DFT results

[r2SCAN] Ta4FeSi [P4/mcc]: shear modulus G = 124 GPa, elastic modulus (E) = 313 GPa
[PET-OMat-S (machine-learned potential)] ScInSSe [R3m, #160]: bulk modulus K = 35 GPa
[r2SCAN+SOC] La6MgSn2S14 [P3, #143], free holes: thermoelectric power at 900 K and a carrier density of 1e+18 cm⁻³ = 684 uV/K, thermoelectric power at 900 K and a carrier density of 1e+19 cm⁻³ = 487 uV/K, thermoelectric power at 900 K and a carrier density of 1e+20 cm⁻³ = 294 uV/K, thermoelectric power at 900 K and a carrier density of 1e+21 cm⁻³ = 131 uV/K
[r2SCAN] Ca2YRh4Sb3 [P-4m2, #115]: mean atoms-in-molecules (AIM) charge on Ca = 1.43 e, mean atoms-in-molecules (AIM) charge on Y = 1.55 e, mean atoms-in-molecules (AIM) charge on Rh = -0.94 e, mean atoms-in-molecules (AIM) charge on Sb = -0.21 e
[r2SCAN+rVV10] Ba3SiO5(112) [I4/mcm] covered by GeTe(110) [Fm-3m]: ideal work of separation (W_sep) = 0.55 J/m2, minimum distance across the interface d_min = 1.85 Å, interfacial dipole shift = 2.15 eV
[r2SCAN] BaMg2Zn6 [Immm, #71]: plasma energy ħω_p = 4.95 eV, r.m.s. Fermi speed = 6.95 ×10⁵ m/s, ρλ = 15.3 ×10⁻¹⁶ Ω m², minimum plasma energy ħω_p = 4.19 eV, ωp,max = 5.62 eV, best-axis ρλ = 12.8 ×10⁻¹⁶ Ω m²
[r2SCAN] wurtzite BeO [P63mc]: hole effective mass mh* in the (001) plane = 2.7 m₀, hole mass parallel to the c-axis = 1.1 m₀
[r2SCAN+rVV10] LiPo4Te3 [Pbam]: calculated band gap = 0.00 eV
[r2SCAN+U shifted to the HSE06 gap] Bi3CrO7 [C2221, #20]: long-wavelength limit of the optical refractive index n∞ = 3.79, ε∞ = 14.4, real refractive index (589 nm) = 1.63, zero-frequency electronic birefringence Δn(0) = 0.473, Δn at 589 nm = 0.143, E_onset (direct absorption, α = 1/μm) = 0.66 eV
[r2SCAN+U+rVV10 shifted to the HSE06 gap] Cs3Mo2Cl9 [P63/mmc, #194]: no(589 nm) = 1.89, c-axis refractive index at 589 nm = 1.92
[r2SCAN] AgMg3S4 [Pm-3m, #221]: unscreened Drude plasma energy = 3.45 eV, position of the lowest plasmon resonance = 1.48 eV, above-plasmon transparency window width = 0.00 eV, total solar absorptance of an opaque surface = 66 %, daylight transmittance of a 10 nm film = 85 %, mean imaginary dielectric constant ε₂ due to interband transitions at wavelengths of 800 to 2500 nm = 4.6
[r2SCAN] Pt3Zn3Ga [R-3m, #166]: maximum ρλ over the transport axes = 16.6 ×10⁻¹⁶ Ω m²